Calculated properties

## RhCo₃ in Pm-3m
PBEsol+DMFT results
largest lasting magnetic moment of any d shell in the paramagnetic regime: 0.731 μ_B
largest instantaneous d-shell moment m_inst: 1.639 μ_B

## Fe₆Co in R-3m, under 4.5 GPa
PBEsol+DMFT results
largest lasting magnetic moment of any d shell in the paramagnetic regime: 1.810 μ_B
largest instantaneous d-shell moment m_inst: 2.353 μ_B

## Rb₂AgNiF₆ in Fm-3m
PBEsol+DMFT results
largest lasting magnetic moment of any d shell in the paramagnetic regime: 1.775 μ_B
largest instantaneous d-shell moment m_inst: 1.870 μ_B

## Zr₃VGa₂C₂ in P-3m1
PBEsol+DMFT results
largest lasting magnetic moment of any d shell in the paramagnetic regime: 0.345 μ_B
largest instantaneous d-shell moment m_inst: 1.863 μ_B
QP mass enhancement: 1.234

## TiAgAl₂ in Fm-3m
PBEsol+DMFT results
largest lasting magnetic moment of any d shell in the paramagnetic regime: 0.660 μ_B
largest instantaneous d-shell moment m_inst: 1.803 μ_B
QP mass enhancement: 1.516

## CoPt₃O₆ in Cmmm, under 2 GPa
PBEsol+DMFT results
remark: not the ground state
largest lasting magnetic moment of any d shell in the paramagnetic regime: 2.909 μ_B
largest instantaneous d-shell moment m_inst: 2.928 μ_B

## Sc3VCo4 in P4/mmm
PBEsol+DMFT results
largest lasting magnetic moment of any d shell in the paramagnetic regime: 0.393 μ_B
largest instantaneous d-shell moment m_inst: 1.903 μ_B
QP mass enhancement: 1.554

## ErFe₂Si₂ in I4/mmm, (001) biaxial strain, ε = +1%
PBEsol+DMFT results
largest lasting magnetic moment of any d shell in the paramagnetic regime: 0.355 μ_B
largest instantaneous d-shell moment m_inst: 1.708 μ_B
QP mass enhancement: 1.416